orthorhombic GdAlO₃(001) contacted by cubic YMg(110); r2SCAN+rVV10 with HSE06 band edges (remark: this method failed a lab check: a barrier's change between two metals on one substrate; 4f levels left out); electron Schottky barrier 2.21 eV; hole Schottky barrier 4.62 eV
Te in place of Si at the interface of NiSi(101) on Si(111), 1.95×10¹⁴ per cm²; hybrid DFT (HSE06) (remark: an idealized interface; the same calculation in r2SCAN failed its lab check); Schottky barrier height for electrons, φ_Bn 0.45 eV; Φ_Bp 0.71 eV
BaGe/3C-SiC(001) contact; r2SCAN with HSE06 band edges (remark: this method failed its lab check); electron Schottky barrier 0.20 eV; hole Schottky barrier 2.02 eV
monoclinic BaBiO₃(111) contacted by rutile RuO₂(100); r2SCAN+rVV10 with HSE06 band edges (remark: this method failed a lab check: a barrier's change between two metals on one substrate); electron Schottky barrier 0.210 eV; hole Schottky barrier 0.378 eV
tetragonal SrS₂(001) contacted by hexagonal PtSn(101̄1); r2SCAN+rVV10 with HSE06 band edges (remark: this method failed a lab check: a barrier's change between two metals on one substrate); electron Schottky barrier 1.96 eV; hole Schottky barrier 0.42 eV
amorphous MgSiO3 on Si; r2SCAN with hybrid band edges (remark: a learned potential made the glass; this method failed its lab check); electron barrier from Si into MgSiO₃ 2.163 eV; hole barrier from Si into MgSiO₃ 4.581 eV
spinel ZnCr₂O₄(100) contacted by orthorhombic V₃B₄(001); r2SCAN+rVV10 with HSE06 band edges (remark: this method failed a lab check: a barrier's change between two metals on one substrate); electron Schottky barrier 2.82 eV; hole Schottky barrier 1.44 eV
Pm-3m MgAu(111) on P63/mmc MnTe(10-10); r2SCAN+rVV10 with HSE06 band edges (remark: this method failed a lab check: a barrier's change between two metals on one substrate); electron Schottky barrier 0.64 eV; hole Schottky barrier 0.42 eV
Au on BAs(001); r2SCAN with HSE06 band edges (remark: this method failed a lab check: a barrier's change between two contacts on one III–V crystal; this method failed a lab check: a barrier's change between two nitrides or other such compounds on Si or Ge); electron Schottky barrier 1.21 eV; hole Schottky barrier 0.55 eV
GaS monolayer/NbS₂; r2SCAN+rVV10 with HSE06 band edges (remark: this method failed a lab check: a barrier's change between two contacts, against spectra); electron Schottky barrier 2.42 eV; hole Schottky barrier 0.858 eV
cubic Mg₂Ge(111) contacted by hexagonal WC(101̄1); r2SCAN+rVV10 with HSE06 band edges (remark: this method failed a lab check: a barrier's change between two metals on one substrate); electron Schottky barrier -0.04 eV; hole Schottky barrier 0.46 eV
tetragonal LiOH(001) contacted by monoclinic NbAs₂(201̄); r2SCAN+rVV10 with HSE06 band edges (remark: this method failed a lab check: a barrier's change between two metals on one substrate); electron Schottky barrier 3.03 eV; hole Schottky barrier 3.16 eV
Ta₂Ni/GaAs(110) contact; r2SCAN with HSE06 band edges (remark: this method failed its lab check); electron Schottky barrier 0.56 eV; hole Schottky barrier 0.66 eV
PdSe₂ monolayer/Cr(110); r2SCAN+rVV10 with HSE06 band edges (remark: the sheet didn't stay whole; this method failed a lab check: a barrier's change between two contacts, against spectra); electron Schottky barrier 1.12 eV; hole Schottky barrier 1.12 eV
tetragonal Cu₂CdSnS₄(001) contacted by NaCl-type NdS(100); r2SCAN+rVV10 with HSE06 band edges (remark: this method failed a lab check: a barrier's change between two metals on one substrate; 4f levels left out); electron Schottky barrier 0.223 eV; hole Schottky barrier 0.847 eV
cubic BP(111)A contacted by tetragonal TiSb₂(112), coincidence cell 3; r2SCAN+rVV10 with HSE06 band edges (remark: this method failed a lab check: a barrier's change between two metals on one substrate); electron Schottky barrier 1.27 eV; hole Schottky barrier 0.683 eV